vdW-DF2 run on Ag-Ga compound Ag8Ga [I4/mmm, no. 139] finished: volume = 20 Å³ per atom
r2SCAN+rVV10 run on K4BiH (potassium bismuth hydride) [Cmcm, no. 63] finished: electrons per atom (filled shells, K 3p) = 6.0, band centre from the valence band top (filled shells, K 3p) = -15.01 eV, electrons per atom (filled shells, Bi 6s) = 1.8, band centre from the valence band top (filled shells, Bi 6s) = -9.06 eV, electrons per atom (filled shells, Bi 6p) = 4.7, band centre from the valence band top (filled shells, Bi 6p) = -0.48 eV